Computed values

* orthorhombic ReOs (space group Pmma): DFT (r2SCAN) volume of the conventional unit cell 57.36 Å³, number of formula units Z 2
* hexagonal Ti3PdC2 (space group P6_3/mmc): DFT (r2SCAN) volume of the conventional unit cell (Z = 2) 145.9 Å³